## Li$_2$CaMgCl$_6$ [R3]
DFT (PBEsol) results
mean clamped-ion dielectric constant: 3.017
zero-frequency electronic refractive index (directional average): 1.737
signed birefringence (n$_ε$ − n$_ω$): 0.001

## BaMgAg2In [I-4m2]
r2SCAN meta-GGA results
Re(ε) at 633 nm: -12
ε″(633 nm): 8.4

## Sr$_8$Ru$_4$WTeO$_{24}$ [P$\bar{1}$]
r2SCAN meta-GGA results
ΔE$_f$: -2.24 eV/atom

## half-Heusler ScNiSb [F$\bar{4}$3m]
DFT (PBEsol) results
incompressibility: 116 GPa

## Sr$_2$CaBi$_2$ [P$\bar{3}$m1]
r2SCAN shifted to the HSE06 gap+SOC results
calculated energy difference ΔE (absorption onset minus band gap): 0.54 eV
optical absorption edge at 10 μm⁻¹ (direct transitions only): 1.45 eV
direct-transition absorption coefficient α(589 nm): 34 per μm
ideal solar cell efficiency η (thickness L = 0.5 μm, direct absorption): 6.0 %

## Rb$_2$TiPoS$_2$ [Cmcm]
r2SCAN+rVV10 results
distance to the convex hull: 0.0 meV atom⁻¹
cohesive energy (E$_{coh}$): 3.94 eV/atom
D$_{calc}$: 4.39 g/cm³
SOC-corrected formation energy: -1.386 eV/atom

## SrPd$_6$As$_2$ [P4/mmm]
r2SCAN meta-GGA results
incompressibility: 79 GPa

## CuPSe [Pnma]
r2SCAN meta-GGA results
D$_{calc}$: 4.97 g/cm³
cohesive energy (E$_{coh}$): 3.45 eV/atom
DOS(E$_F$): 0.181 per eV per atom